First-principles data

orthorhombic ZrSi (Cmmm, #65) was studied in DFT (PBEsol), where its cell volume equals 69.84 Å³, its number of formula units Z equals 2 and its volume per atom equals 17.46 Å³.

Within r2SCAN meta-GGA, RhNiIn2 (P4/mmm) is found to have a cell volume of 63.68 Å³, a number of atoms in the cell of 4 and a volume per atom of 15.92 Å³.

Within MACE-MPA-0 (machine-learned potential), tetragonal Fe2UP2 (P4/nmm, #129) is found to have a cell volume of 134.1 Å³, a number of atoms in the cell of 10 and a volume per atom of 13.41 Å³.

Within DFT (PBEsol), Sc2Ti2O7 (C2/m) is found to have a cell volume (Z = 2) of 286.2 Å³.